Cs2NaAsBr2Cl4 [I4/mmm]
functional: DFT-LDA
unit cell volume (Z = 2): 563.9 Å³
volume per atom: 28.20 Å³

La2Ce2O7 [Fd-3m]
functional: r²SCAN
unit cell volume: 1400 Å³
number of formula units Z: 8
volume per atom: 15.91 Å³

MoAl12 intermetallic [Im-3]
functional: r²SCAN
unit cell volume (26 atoms): 428.0 Å³

Al2GaSb2As [P3m1]
functional: PBE+D3(BJ)
unit cell volume: 163.4 Å³
number of formula units Z: 1

Pb6Sn2Te5S3 [Cm]
functional: GGA-PBEsol
unit cell volume: 964.0 Å³
number of formula units Z: 2

Z-phase CrNbN
functional: r²SCAN
unit cell volume (Z = 2): 67.86 Å³

KSr2AsBr2 [P-6m2]
functional: PBE+D3(BJ)
unit cell volume (Z = 1): 201.1 Å³

ScV4C4 [I4/m]
functional: r²SCAN
unit cell volume: 189.5 Å³
number of atoms in the cell: 18
volume per atom: 10.53 Å³

InPOF5 [C2/m]
functional: GGA-PBEsol
unit cell volume: 452.6 Å³
number of formula units Z: 4

A-gadolinium sesquioxide
functional: GGA-PBEsol
unit cell volume: 69.26 Å³
number of atoms in the cell: 5

Ba2RuGaO6 [Fm-3m]
functional: GGA-PBEsol
remark: not the ground state
unit cell volume (40 atoms): 500.7 Å³

Zr2MoSi6 [C222]
functional: PET-OMat-S (machine-learned potential)
unit cell volume: 279.3 Å³
number of atoms in the cell: 18

lithium nickel phosphide Li2Ni12P7 [P-6]
functional: r²SCAN
unit cell volume: 243.0 Å³
number of atoms in the cell: 21

yttrium sesquioxide (Y2O3) [R-3c]
functional: GGA-PBEsol
unit cell volume (hexagonal axes): 428.2 Å³
number of atoms in the cell: 30

L12 Pd3Ti
functional: rSCAN
unit cell volume: 59.12 Å³
number of formula units Z: 1
volume per atom: 14.78 Å³

perfluoromethane (CF4) [C2/c]
functional: vdW-DF2
unit cell volume (20 atoms): 247.9 Å³